With DFT-r2SCAN, we obtain for Ag₂CuBa₆ (No. 14) a 5p-projected electron count per Ba site in the occupied bands of 6.0, an E_F-referenced center of mass of the occupied Ba 5p partial DOS of -14.59 eV, a 3d-projected electron count per Cu site in the occupied bands of 9.9, an E_F-referenced center of mass of the occupied Cu 3d partial DOS of -3.13 eV, a 4d-projected electron count per Ag site in the occupied bands of 9.9 and an E_F-referenced center of mass of the occupied Ag 4d partial DOS of -4.86 eV. With HSEsol, we obtain for ZrS₂ (No. 166) a calculated smallest valence-to-conduction band gap at the same k-point of 2.397 eV. With DFT-r2SCAN, we obtain for Au₂AgSrGe (No. 44) a calculated density of 9.89 g/cm³. With DFT-r2SCAN, we obtain for Zn₂CuHf (No. 63) a calculated band gap in the presence of spin-orbit coupling of 0.00 eV. With DFT-r2SCAN, we obtain for Pt₂PdCo (No. 160) an enthalpy of formation of -0.09 eV per atom. Calculations on Pd6CuGa2 (P42/mnm) with DFT-r2SCAN yield a principal EFG component V_zz at the Cu site of 1.25 ×10²¹ V/m², a Cu-site field-gradient asymmetry parameter of 0.47, a modulus of the copper nuclear quadrupole coupling e²Qq/h of 6.66 MHz, a position of the highest-frequency peak in the copper NQR spectrum of 3.45 MHz, a principal EFG component V_zz at the Ga site of -1.65 ×10²¹ V/m² and a Ga-site field-gradient asymmetry parameter of 0.27. Calculations on AgCa₂Si (No. 225) with DFT-r2SCAN yield an Im ε_inter at ħω = 3 eV of 10 and an Im ε_inter at ħω = 5 eV of 3.9. Calculations on PtV (No. 221) with r²SCAN+rVV10 (remark: doubtful) yield an index of refraction n for 589 nm light of 1.616. Calculations on a cubic SrZrO₃(100)/c-BN(100) heterostructure with r²SCAN+rVV10 with HSE06 band edges yield a VBM of SrZrO₃ relative to BN of -1.40 eV and a CBM of SrZrO₃ relative to BN of -2.35 eV. Calculations on the (10-10) surface of TiMoSi (P-62m) (17.8 Å film) with DFT-PBEsol yield a near-Fermi-level density of states (DOS, window half-width ≈ 0.2 eV) of 0.822 states/eV per atom. Calculations on BaBe2CoF8 (C2/m) with r²SCAN+U yield an electron density-of-states effective mass of 21 m_e, a CB effective density of states at 300 K of 2.4e+21 per cm³, a gap to the next-higher conduction band in the same spin channel of 1.00 eV, an E_CBM(opposite spin) − E_CBM of 1.27 eV, a hole DOS effective mass of 20 m_e and an effective density of states in the valence band at 300 K of 2.2e+21 per cm³. Calculations on Y2S2Te (Immm) with DFT-r2SCAN (remark: without LO-TO splitting) yield a highest Γ-point phonon frequency of 308 cm⁻¹. With r²SCAN+rVV10, we obtain for Ba₆S₂I₃Br (No. 12) a principal EFG component V_zz at the S site of 0.26 ×10²¹ V/m², a S-site field-gradient asymmetry parameter of 0.26, a modulus of the sulfur nuclear quadrupole coupling e²Qq/h of 0.437 MHz, a position of the highest-frequency peak in the sulfur NQR spectrum of 0.221 MHz, a principal EFG component V_zz at the Br site of -0.46 ×10²¹ V/m² and a Br-site field-gradient asymmetry parameter of 0.61. With r²SCAN+rVV10, we obtain for F-43m NbRuSb(110) on P21/m HfSe3(001) a work of separation of 1.23 J m-2, a smallest cross-interface atomic separation of 2.56 Å and an interface dipole potential step ΔV of -0.47 eV. Calculations on a HgCu₂SiSe₃S(010) slab (No. 8) (Cu-terminated, with Se beneath, from the bulk band edges) with DFT-HSE06 yield a surface ionization energy of 5.95 eV. Calculations on CuIrBa₂ (No. 160) with PBEsol + SOC yield an unscreened plasma energy ħω_pl of 1.9 eV, a Fermi velocity v_F (rms) of 0.37 ×10⁶ m/s, an electron–phonon coupling-weighted log-average phonon energy ħω_log of 8.3 meV, a root-mean-square phonon energy ħω_2 weighted by electron–phonon coupling of 12 meV, an electron-phonon coupling constant λ times mean square phonon energy of 12 meV² and a phonon energy ħω where cumulative λ(ω) reaches λ/2 of 9.1 meV.